crystal & space group & functional & result \\
\hline
tetragonal AlZn2Y2 & P4/mbm, no. 127 & DFT (PBEsol) & cell volume V 209.3 Å³; number of formula units Z 2 \\
rhombohedral TaLaBa2S6 & R-3, no. 148 & r2SCAN meta-GGA & cell volume V (hexagonal axes) 816.0 Å³; number of atoms in the cell 30 \\
tetragonal Zn3Mn2Zr & P4/mmm, no. 123 & MACE-MPA-0 (machine-learned potential) & cell volume V 92.18 Å³; number of atoms in the cell 6 \\
trigonal Gd3As2Te & P-3m1, no. 164 & r2SCAN meta-GGA & cell volume V (6 atoms) 162.1 Å³; volume per atom 27.02 Å³ \\
tetragonal RhCoSi4 & P4/mmm, no. 123 & DFT-LDA & cell volume V (6 atoms) 80.69 Å³ \\
spinel MnFe2O4 & Fd-3m & PET-OMATPES (a learned potential that was trained on r2SCAN), at its own relaxed structure and not DFT's & cell volume V 600.9 Å³; number of formula units Z 8 \\
monoclinic Ta2CdZn3N6 & C2, no. 5 & DFT (PBEsol) & cell volume V 285.5 Å³; number of formula units Z 2; volume per atom 11.89 Å³ \\
orthorhombic VMgLiO4 & Cmcm, no. 63 & r2SCANh & cell volume V 297.1 Å³; number of atoms in the cell 28 \\